First-principles data

* CsSnSe3 (P-1), hole-type charge carriers: HSE06+SOC Seebeck coefficient at 600 K and a carrier concentration of 1e+18 cm⁻³ 724 μV/K, Seebeck coefficient at 600 K and a carrier concentration of 1e+19 cm⁻³ 525 μV/K, Seebeck coefficient at 600 K and a carrier concentration of 1e+20 cm⁻³ 328 μV/K, Seebeck coefficient at 600 K and a carrier concentration of 1e+21 cm⁻³ 141 μV/K
* Sr4Al6O12Te sodalite, electrons in the conduction band: HSE06+SOC Seebeck coefficient at 600 K and a carrier concentration of 1e+18 cm⁻³ -459 μV/K, Seebeck coefficient at 600 K and a carrier concentration of 1e+19 cm⁻³ -265 μV/K, Seebeck coefficient at 600 K and a carrier concentration of 1e+20 cm⁻³ -101 μV/K
* SrYCuTeS2 (Cmcm), electrons in the conduction band: r2SCAN+SOC (remark: The undoped crystal's own electrons and holes change the coefficient by 10 μV/K or more up to 10¹⁸ per cm³ at 900 K, and the second set's often at heavier doping and lower temperature too. Those values hang on the gap, and on giving electrons and holes the same relaxation time. r2SCAN usually makes a gap too narrow. HSE06 gives these bands a gap of 1.42 eV) Seebeck coefficient at 600 K and a carrier concentration of 1e+18 cm⁻³ -573 μV/K, Seebeck coefficient at 600 K and a carrier concentration of 1e+19 cm⁻³ -375 μV/K, Seebeck coefficient at 600 K and a carrier concentration of 1e+20 cm⁻³ -187 μV/K, Seebeck coefficient at 600 K and a carrier concentration of 1e+21 cm⁻³ -52 μV/K
* monoclinic silver orthovanadate, electrons in the conduction band: r2SCAN+SOC (remark: The undoped crystal's own electrons and holes change the coefficient by 10 μV/K or more up to 10¹⁸ per cm³ at 900 K, and the second set's often at heavier doping and lower temperature too. Those values hang on the gap, and on giving electrons and holes the same relaxation time. r2SCAN usually makes a gap too narrow. HSE06 gives these bands a gap of 2.03 eV) Seebeck coefficient at 600 K and a carrier concentration of 1e+18 cm⁻³ -677 μV/K, Seebeck coefficient at 600 K and a carrier concentration of 1e+19 cm⁻³ -479 μV/K, Seebeck coefficient at 600 K and a carrier concentration of 1e+20 cm⁻³ -282 μV/K, Seebeck coefficient at 600 K and a carrier concentration of 1e+21 cm⁻³ -97 μV/K
* NaCd4P3 (R-3m), hole-type charge carriers: r2SCAN+SOC (remark: The undoped crystal's own electrons and holes change the coefficient by 10 μV/K or more up to 10¹⁸ per cm³ at 600 K and up to 10¹⁹ at 900 K, and the second set's often at heavier doping and lower temperature too. Those values, of which some even have their sign reversed, hang on the gap, and on giving electrons and holes the same relaxation time. r2SCAN usually makes a gap too narrow. HSE06 gives these bands a gap of 0.65 eV) Seebeck coefficient at 600 K and a carrier concentration of 1e+18 cm⁻³ 246 μV/K, Seebeck coefficient at 600 K and a carrier concentration of 1e+19 cm⁻³ 377 μV/K, Seebeck coefficient at 600 K and a carrier concentration of 1e+20 cm⁻³ 193 μV/K, Seebeck coefficient at 600 K and a carrier concentration of 1e+21 cm⁻³ 74 μV/K
* O3-NaScO2 (R-3m), hole-type charge carriers: r2SCAN+SOC Seebeck coefficient at 600 K and a carrier concentration of 1e+18 cm⁻³ 808 μV/K, Seebeck coefficient at 600 K and a carrier concentration of 1e+19 cm⁻³ 610 μV/K, Seebeck coefficient at 600 K and a carrier concentration of 1e+20 cm⁻³ 413 μV/K, Seebeck coefficient at 600 K and a carrier concentration of 1e+21 cm⁻³ 224 μV/K
* B20 rhodium monogermanide, electrons in the conduction band: r2SCAN+SOC (remark: The undoped crystal's own electrons and holes change the coefficient by 10 μV/K or more up to 10²¹ per cm³ at 300 K, up to 10²¹ at 600 K and up to 10²¹ at 900 K, and the second set's often at heavier doping and lower temperature too. Those values, of which some even have their sign reversed, hang on the overlap, and on giving electrons and holes the same relaxation time. HSE06 gives these bands no gap) Seebeck coefficient at 600 K and a carrier concentration of 1e+18 cm⁻³ 29 μV/K, Seebeck coefficient at 600 K and a carrier concentration of 1e+19 cm⁻³ 29 μV/K, Seebeck coefficient at 600 K and a carrier concentration of 1e+20 cm⁻³ 25 μV/K, Seebeck coefficient at 600 K and a carrier concentration of 1e+21 cm⁻³ -21 μV/K
* hafnium(IV) sulfide (HfS2) (R-3m), electrons in the conduction band: r2SCAN+SOC (remark: The undoped crystal's own electrons and holes change the coefficient by 10 μV/K or more up to 10¹⁸ per cm³ at 900 K, and the second set's often at heavier doping and lower temperature too. Those values hang on the gap, and on giving electrons and holes the same relaxation time. r2SCAN usually makes a gap too narrow. HSE06 gives these bands a gap of 1.80 eV) Seebeck coefficient at 600 K and a carrier concentration of 1e+18 cm⁻³ -664 μV/K, Seebeck coefficient at 600 K and a carrier concentration of 1e+19 cm⁻³ -466 μV/K, Seebeck coefficient at 600 K and a carrier concentration of 1e+20 cm⁻³ -272 μV/K, Seebeck coefficient at 600 K and a carrier concentration of 1e+21 cm⁻³ -106 μV/K